Simulation summary

When MoPtGa (space group Cmmm, no. 65) is calculated with HSE (remark: doubtful: it relaxed to a cell whose proportions differ from the given one's by over 8%), the cell volume V is 181.8 Å³ and the number of atoms in the cell is 12.
When Hf$_4$Cu$_4$Ge$_2$Si$_2$Bi$_3$Sb (space group Fmm2, no. 42) is calculated with GGA-PBEsol, the unit-cell volume (64 atoms) is 1185 Å³.
We ran PW91 on Ni$_2$Ge (space group P6$_3$/mmc, no. 194) and found that its unit cell volume is 71.87 Å³ and its number of atoms in the cell is 6.
When CaVCrB$_6$ (space group Imm2, no. 44) is calculated with r2SCAN+rVV10, the volume of the unit cell is 168.3 Å³ and the number of formula units Z is 2.